Calculated properties

| Compound | Space group | System | Functional | Remark | Result |
|---|---|---|---|---|---|
| PdSeO3 | C2/m | holes | HSE06 + SOC | - | thermopower S with 1e+18 carriers/cm³ at 900 K 756 uV/K; thermopower S with 1e+19 carriers/cm³ at 900 K 557 uV/K; thermopower S with 1e+20 carriers/cm³ at 900 K 359 uV/K; thermopower S with 1e+21 carriers/cm³ at 900 K 167 uV/K |
| tetragonal CaZnGa2Al | I-4m2, #119 | - | r²SCAN | metallic, and in good metals electrons carry most of the heat | Pugh's ductility index (B/G) 1.28; longitudinal acoustic velocity 5.42 km s⁻¹; shear-wave speed cs 3.36 km s⁻¹; mean sound velocity vm 3.70 km s⁻¹; θ_Debye 412 K; minimal lattice thermal conductivity (k_min) 0.95 W/m-K |
| Pd2Cu9Au | P4/mmm | - | r²SCAN | - | resistivity–mean free path product along the worst axis 10.7 ×10⁻¹⁶ Ω m² |
| C16H16BClFeO3 | P-1 | - | r²SCAN+rVV10 shifted to the HSE06 gap | - | refractive index n (λ → ∞) 1.75; optical permittivity ε_opt 3.05; optical constant n at 589 nm 1.78; long-wavelength birefringence 0.122; birefringence (λ = 589 nm) 0.142; Vd 30 |
| Pd(001) on MgF2(100) (rutile structure) | - | - | r²SCAN+rVV10 with HSE06 band edges | - | ΦBn 3.13 eV |
| SnSiO4 | I41/amd | (101) surface | r²SCAN | - | specific surface energy 1.3 J/m² |
| hexagonal Ti6CrBi2 | P-62m, #189 | - | r²SCAN | - | ρ 7.43 g/cm3 |
| beta-Al2TiO5 | Cmcm | - | HSE06+D3 | - | net spin moment 0.0 Bohr magnetons per atom |
| tetragonal SrRh2InSi | P4/nmm, #129 | - | r²SCAN | metallic, and in good metals electrons carry most of the heat | Pugh's ductility index (B/G) 2.56; longitudinal acoustic velocity 4.84 km s⁻¹; shear-wave speed cs 2.45 km s⁻¹; mean sound velocity vm 2.75 km s⁻¹; θ_Debye 305 K; minimal lattice thermal conductivity (k_min) 0.75 W/m-K |
| zinc-blende GeSi | - | F at an interstitial site (F_i), under the most favorable growth conditions for the defect | r²SCAN with HSE06 band edges | - | defect formation energy ΔHD,q (q = -1, EF = EV) 2.76 eV |
| tetragonal Ru2HfIn | P4/mmm, #123 | - | r²SCAN | - | per-atom electron population of the occupied In(5p) states 2.2; In 5p-band center vs. EF (occupied states) -3.16 eV |
| K2CdZnP2 | P-6m2 | - | N12-SX | - | calculated energy band gap 1.1 eV |
| rhombohedral Ca2Co3Au | R-3m, #166 | - | DFT-LDA | - | net spin moment 0.5 Bohr magnetons per atom |
| orthorhombic anhydrous calcium sulfate | Pmn21, #31 | - | GGA-PBEsol | - | calculated min. direct gap 6.289 eV |
| trigonal MgZn2N2 | P-3m1, #164 | - | r²SCAN | - | net spin moment 0.0 Bohr magnetons per atom |
| rhombohedral CsInAl2Br8 | R-3, #148 | - | r²SCAN+rVV10 | - | mn* parallel to the (001) plane 0.46 m₀; effective electron mass in the c direction 0.73 m₀ |
| tetragonal La4SnSe3 | I4/mmm, #139 | Sb substituting for Sn (Sb_Sn), substitution level 1/4 | optB88-vdW | doubtful: it includes the strain energy of another functional's geometry | ΔE_sub -0.8 eV |
| orthorhombic Sc3Ni4As4 | Immm, #71 | - | r²SCAN | - | shear modulus 73.0 GPa; elastic modulus (E) 186 GPa; Poisson's ratio 0.28; ρ 6.81 g/cm3; B 138 GPa; universal anisotropy index A^U 0.25 |
| YMgPd4In2 | R-3m | - | r²SCAN | - | V/N 18 Å3/atom |
| NiMnTi2N4 | P2/c | - | r²SCAN | the magnetic order is undecided | largest atom-resolved magnetic moment 3.19 Bohr magnetons; saturation magnetic polarisation Js 0.14 T |
| cubic ScTiIrNi | F-43m, #216 | Zn substituting for Ni (Zn_Ni), substitution level 1/8 | r²SCAN | - | density of states N(E) averaged over approximately EF ± 0.4 eV 0.827 states/eV per atom |
| rhombohedral YScPTe | R3m, #160 | - | r²SCAN | - | principal component of the electric field gradient at the yttrium site -1.46 ×10²¹ V/m²; (Vxx − Vyy)/Vzz at the Y site 0.00; principal component of the electric field gradient at the scandium site 0.23 ×10²¹ V/m²; (Vxx − Vyy)/Vzz at the Sc site 0.00; Sc quadrupolar coupling constant CQ (absolute value) 1.24 MHz; highest Sc NQR frequency 0.266 MHz |
| K8Au2O3 | C2/m | - | r²SCAN+rVV10 | - | convex hull distance ΔE_hull 83 meV/atom; cohesive energy of the solid 2.65 eV per atom; ρ 3.10 g/cm3; DFT+SOC formation energy -0.820 eV per atom |
| orthorhombic FeGaGe | Fddd, #70 | - | HSE | - | density of states N(E) averaged over approximately EF ± 0.4 eV 0.333 states/eV per atom; DOS spin polarization near EF -9.08 %; largest on-site spin moment 2.638 Bohr magnetons |